Fm-3m Ir(100)/Amm2 KNbO3(010) Schottky contact by r2SCAN+rVV10 with HSE06 band edges (remark: this method failed a lab check: a barrier's change between two metals on one substrate) -> electron injection barrier -0.0290 eV, hole injection barrier 3.32 eV
L12 ScAl3 [Pm-3m] by r²SCAN (remark: metallic, and in good metals electrons carry most of the heat) -> electronic part of the thermal conductivity at room temperature derived from the electrical resistivity via the W–F law 120 W/mK, Pugh's ductility index (B/G) 1.18, longitudinal sound velocity vL 8.09 km s⁻¹, transverse elastic wave velocity vt 5.10 km s⁻¹, average sound velocity 5.61 km s⁻¹, TD 649 K, minimum lattice thermal conductivity 1.5 W/mK
Al8SiO14 [Pmc2_1] by r²SCAN -> frequency of the most intense Raman mode 60 cm⁻¹, integrated intensity of the strongest Raman line as a percentage of the total 10, scattering efficiency of the strongest Raman line 7.1 ×10⁻⁹ per cm per sr, combined scattering efficiency of all Raman-active modes 69 ×10⁻⁹ per cm per sr, mean ε∞ 2.64
Cd2Si2Sb3P [C2] by HSE06 (remark: doubtful: it includes the strain energy of another functional's geometry) -> heat of formation -0.04 eV atom⁻¹